r²SCAN run on Au4BiSb (Amm2) finished: g(E_F) = 0.36 per eV per atom
r²SCAN run on SrNi4Sn6 (I-42m) finished: g(E_F) = 0.54 per eV per atom
r²SCAN run on PtGe2 (Pnnm) finished: g(E_F) = 0.34 per eV per atom
r²SCAN run on PtCu5Zn6 (Immm) finished: g(E_F) = 0.26 per eV per atom
r²SCAN run on Sc3Ru2PtGa3 (P-62m) finished: g(E_F) = 0.60 per eV per atom
r²SCAN run on La2Ni3CuSn4 (P-4m2) finished: g(E_F) = 0.50 per eV per atom
r²SCAN run on Pd4AuHgAs (P4/mmm) finished: g(E_F) = 0.20 per eV per atom
r²SCAN run on CaMgCuAl (C2/m) finished: g(E_F) = 0.59 per eV per atom
r2SCAN+rVV10 run on Pt2VSe6 (P21/m) finished: g(E_F) = 0.16 per eV per atom
r²SCAN run on Ti4AuGaN2 (P-6m2) finished: g(E_F) = 0.52 per eV per atom
r²SCAN run on La5Mg4Al4 (I4/m) finished: g(E_F) = 0.70 per eV per atom
r²SCAN run on ZrAsH (P-6m2) finished: g(E_F) = 0.003 per eV per atom
r²SCAN run on ScFeIn2 (Cmcm) finished: g(E_F) = 0.54 per eV per atom
r²SCAN run on VFeCo (I4mm) finished: g(E_F) = 0.77 per eV per atom
r2SCAN+rVV10 run on HfTe3 (Cmcm) finished: g(E_F) = 0.26 per eV per atom
r²SCAN run on Ca3YZr2As6 (C2/m) finished: g(E_F) = 0.23 per eV per atom
r²SCAN run on SrPdGa3 (Cmcm) finished: g(E_F) = 0.27 per eV per atom
r²SCAN run on La3Co4 (Immm) finished: g(E_F) = 0.31 per eV per atom
r²SCAN run on V6PdSi (Pm-3) finished: g(E_F) = 1.22 per eV per atom
r²SCAN run on Y5Zr (Cm) finished: g(E_F) = 0.88 per eV per atom
r²SCAN run on BaPd2Sn2 (P21/m) finished: g(E_F) = 0.49 per eV per atom
r²SCAN run on La3RhAg (Cmcm) finished: g(E_F) = 1.11 per eV per atom
r²SCAN run on Sc2GeSb (Cmcm) finished: g(E_F) = 0.33 per eV per atom
r²SCAN run on PrRh2Si2 (I4/mmm) finished: g(E_F) = 0.51 per eV per atom